Computed values

Mg2ZnGa9 (P4/mmm) by r2SCAN → imaginary part of the interband dielectric function at 3 eV 6.7, imaginary part of the interband dielectric function at 5 eV 1.5
AcZrAsO2 (Cmcm) by r2SCAN → imaginary part of the interband dielectric function at 0.5 eV 12, imaginary part of the interband dielectric function at 0.75 eV 8.5, imaginary part of the interband dielectric function at 1 eV 5.7, imaginary part of the interband dielectric function at 1.25 eV 4.2, imaginary part of the interband dielectric function at 1.5 eV 3.4, imaginary part of the interband dielectric function at 2 eV 3.7
HfGeTe (P4/nmm) by r2SCAN → imaginary part of the interband dielectric function at 3 eV 14, imaginary part of the interband dielectric function at 5 eV 15
La-Ni-Pd-Ga compound La2NiPd3Ga4 (P-4m2) by r2SCAN → imaginary part of the interband dielectric function at 3 eV 8.0, imaginary part of the interband dielectric function at 5 eV 6.2
yttrium iron boride YFe2B2 (I4/mmm) by r2SCAN → imaginary part of the interband dielectric function at 0.5 eV 33, imaginary part of the interband dielectric function at 0.75 eV 31, imaginary part of the interband dielectric function at 1 eV 29, imaginary part of the interband dielectric function at 1.25 eV 27, imaginary part of the interband dielectric function at 1.5 eV 21, imaginary part of the interband dielectric function at 2 eV 16
Sc2NbRh5 (Pbam) by r2SCAN → imaginary part of the interband dielectric function at 3 eV 17, imaginary part of the interband dielectric function at 5 eV 13
Ag-Ga-Al compound AgGa14Al (P4/mmm) by r2SCAN → imaginary part of the interband dielectric function at 0.5 eV 273, imaginary part of the interband dielectric function at 0.75 eV 132, imaginary part of the interband dielectric function at 1 eV 87, imaginary part of the interband dielectric function at 1.25 eV 71, imaginary part of the interband dielectric function at 1.5 eV 45, imaginary part of the interband dielectric function at 2 eV 18
silver telluride Ag7Te (Fm-3m) by r2SCAN → imaginary part of the interband dielectric function at 0.5 eV 78, imaginary part of the interband dielectric function at 0.75 eV 85, imaginary part of the interband dielectric function at 1 eV 56, imaginary part of the interband dielectric function at 1.25 eV 44, imaginary part of the interband dielectric function at 1.5 eV 30, imaginary part of the interband dielectric function at 2 eV 11
barium lanthanum selenide BaLa5Se6 (C2/m) by r²SCAN+rVV10 → imaginary part of the interband dielectric function at 3 eV 0.99, imaginary part of the interband dielectric function at 5 eV 8.1
Y-Zr-Cu compound YZrCu2 (P4/mmm) by r2SCAN → imaginary part of the interband dielectric function at 0.5 eV 50, imaginary part of the interband dielectric function at 0.75 eV 49, imaginary part of the interband dielectric function at 1 eV 38, imaginary part of the interband dielectric function at 1.25 eV 22, imaginary part of the interband dielectric function at 1.5 eV 15, imaginary part of the interband dielectric function at 2 eV 13
Ca-Ag-Au compound CaAg2Au9 (R-3m) by r2SCAN → imaginary part of the interband dielectric function at 0.5 eV 42, imaginary part of the interband dielectric function at 0.75 eV 22, imaginary part of the interband dielectric function at 1 eV 28, imaginary part of the interband dielectric function at 1.25 eV 19, imaginary part of the interband dielectric function at 1.5 eV 21, imaginary part of the interband dielectric function at 2 eV 12
Ca-Au-Zn-Al compound CaAu2ZnAl (I-4m2) by r2SCAN → imaginary part of the interband dielectric function at 3 eV 4.5, imaginary part of the interband dielectric function at 5 eV 5.6
Y-Rh-Sn compound Y2RhSn2 (C2/m) by r2SCAN → imaginary part of the interband dielectric function at 0.5 eV 36, imaginary part of the interband dielectric function at 0.75 eV 30, imaginary part of the interband dielectric function at 1 eV 27, imaginary part of the interband dielectric function at 1.25 eV 21, imaginary part of the interband dielectric function at 1.5 eV 17, imaginary part of the interband dielectric function at 2 eV 16
Ca3Pt3Ga8 (Immm) by r2SCAN → imaginary part of the interband dielectric function at 0.5 eV 46, imaginary part of the interband dielectric function at 0.75 eV 28, imaginary part of the interband dielectric function at 1 eV 26, imaginary part of the interband dielectric function at 1.25 eV 25, imaginary part of the interband dielectric function at 1.5 eV 25, imaginary part of the interband dielectric function at 2 eV 24
lanthanum magnesium iridium germanide La2MgIr3Ge4 (P-4m2) by r2SCAN → imaginary part of the interband dielectric function at 3 eV 9.4, imaginary part of the interband dielectric function at 5 eV 9.0
scandium silver antimonide ScAg2Sb (P4/mmm) by r2SCAN → imaginary part of the interband dielectric function at 3 eV 14, imaginary part of the interband dielectric function at 5 eV 7.9
La4RuSe2S (P2/m) by r²SCAN+rVV10 → imaginary part of the interband dielectric function at 0.5 eV 25, imaginary part of the interband dielectric function at 0.75 eV 10, imaginary part of the interband dielectric function at 1 eV 5.3, imaginary part of the interband dielectric function at 1.25 eV 4.8, imaginary part of the interband dielectric function at 1.5 eV 7.5, imaginary part of the interband dielectric function at 2 eV 7.6
scandium tin nitride Sc7Sn3N2 (I4/mmm) by r2SCAN → imaginary part of the interband dielectric function at 3 eV 11, imaginary part of the interband dielectric function at 5 eV 8.8
magnesium silver antimonide MgAg4Sb (C2/m) by r2SCAN → imaginary part of the interband dielectric function at 0.5 eV 60, imaginary part of the interband dielectric function at 0.75 eV 52, imaginary part of the interband dielectric function at 1 eV 53, imaginary part of the interband dielectric function at 1.25 eV 48, imaginary part of the interband dielectric function at 1.5 eV 39, imaginary part of the interband dielectric function at 2 eV 19
RhPt2Cu8 (C2/m) by r2SCAN → imaginary part of the interband dielectric function at 0.5 eV 68, imaginary part of the interband dielectric function at 0.75 eV 55, imaginary part of the interband dielectric function at 1 eV 51, imaginary part of the interband dielectric function at 1.25 eV 41, imaginary part of the interband dielectric function at 1.5 eV 35, imaginary part of the interband dielectric function at 2 eV 20
TiNi2Ga2 (Pmmn) by r2SCAN → imaginary part of the interband dielectric function at 0.5 eV 35, imaginary part of the interband dielectric function at 0.75 eV 36, imaginary part of the interband dielectric function at 1 eV 31, imaginary part of the interband dielectric function at 1.25 eV 24, imaginary part of the interband dielectric function at 1.5 eV 27, imaginary part of the interband dielectric function at 2 eV 18
Rh-In-Al compound Rh2InAl (P4/mmm) by r2SCAN → imaginary part of the interband dielectric function at 3 eV 11, imaginary part of the interband dielectric function at 5 eV 6.2
Y-Mg-Al compound Y4MgAl3 (P4/mmm) by r2SCAN → imaginary part of the interband dielectric function at 3 eV 14, imaginary part of the interband dielectric function at 5 eV 4.0
Ba-Pd-Pt-Al compound BaPdPtAl (R3m) by r2SCAN → imaginary part of the interband dielectric function at 3 eV 9.1, imaginary part of the interband dielectric function at 5 eV 3.7